Simulation summary

Formula, Space group, Theory, "Optical dielectric constant (real part, 633 nm)", "Optical dielectric constant (imaginary part, 633 nm)"
Cu8Ga2Si, C2/m, r²SCAN, -11, 12
BaSn, I41/amd, r²SCAN, 7.9, 15
Sr3Ta2O7, I4/mmm, r²SCAN, -1.7, 0.95
CaBiAuSe3, P21/m, r²SCAN+rVV10, 14, 5.6
VMo3P2, Immm, r²SCAN, 3.0, 30
BaSrAs3, Cmmm, r²SCAN+rVV10, 4.4, 3.9
Ca5MgZn, P4/mmm, r²SCAN, -9.6, 6.8
TaV2B4, Immm, r²SCAN, -1.7, 20
SrGa, Pnma, r²SCAN, -0.13, 15
SrCuSi, P-6m2, r²SCAN, -5.7, 7.4
Au4Zn5, C2/m, r²SCAN, -20, 16
AgGa3Al4, Imm2, r²SCAN, -46, 26